First-principles data

At the r2SCAN level, Eu2TlIn3 (#156) shows a Tl 6p electron count per atom (filled states) of 2.0, a centroid of the occupied Tl 6p PDOS (EF = 0) of -2.46 eV, an In 5s electron count per atom (filled states) of 1.0, a centroid of the occupied In 5s PDOS (EF = 0) of -5.95 eV, an In 5p electron count per atom (filled states) of 2.0 and a centroid of the occupied In 5p PDOS (EF = 0) of -2.53 eV.

According to r2SCAN+U+rVV10, Li2Fe2Br7 (#7) has a Fe 3d electron count per atom (filled states) of 6.1, a normalized first moment of the occupied Fe 3d projected density of states about the VBM of -4.99 eV, a Br 4p electron count per atom (filled states) of 5.6 and a normalized first moment of the occupied Br 4p projected density of states about the VBM of -2.33 eV.

According to r2SCAN, Sc2V4Ge3C3 (#15) has a Sc 3d electron count per atom (filled states) of 1.9, a V 3d electron count per atom (filled states) of 3.9, a centroid of the occupied V 3d PDOS (EF = 0) of -2.63 eV, a Ge 4s electron count per atom (filled states) of 1.4, a centroid of the occupied Ge 4s PDOS (EF = 0) of -8.96 eV and a Ge 4p electron count per atom (filled states) of 2.9.

According to r2SCAN+rVV10, C9H7NS (#19) has a S 3p electron count per atom (filled states) of 3.7 and a normalized first moment of the occupied S 3p projected density of states about the VBM of -3.18 eV.

At the r2SCAN+rVV10 level, Cs3Tm2BiTe6 (#12) shows a Te 5s electron count per atom (filled states) of 1.8, a normalized first moment of the occupied Te 5s projected density of states about the VBM of -9.96 eV, a Te 5p electron count per atom (filled states) of 4.8 and a normalized first moment of the occupied Te 5p projected density of states about the VBM of -1.42 eV.

According to r2SCAN, Sc2Rh5B2Sb (P4/mbm) has a Sb 5s electron count per atom (filled states) of 1.5, a centroid of the occupied Sb 5s PDOS (EF = 0) of -11.14 eV, a Sb 5p electron count per atom (filled states) of 3.3 and a centroid of the occupied Sb 5p PDOS (EF = 0) of -5.07 eV.

According to r2SCAN+rVV10, C9H19ClN2O2S2Si (#7) has a C 2p electron count per atom (filled states) of 2.9, a normalized first moment of the occupied C 2p projected density of states about the VBM of -5.41 eV, an O 2p electron count per atom (filled states) of 4.6, a normalized first moment of the occupied O 2p projected density of states about the VBM of -5.05 eV, a S 3p electron count per atom (filled states) of 4.3 and a normalized first moment of the occupied S 3p projected density of states about the VBM of -1.93 eV.

At the r2SCAN level, Zr12AuAl3 (#123) shows a Zr 4d electron count per atom (filled states) of 3.1, a centroid of the occupied Zr 4d PDOS (EF = 0) of -1.48 eV, an Au 5d electron count per atom (filled states) of 9.5, a centroid of the occupied Au 5d PDOS (EF = 0) of -4.86 eV, an Al 3p electron count per atom (filled states) of 2.4 and a centroid of the occupied Al 3p PDOS (EF = 0) of -2.21 eV.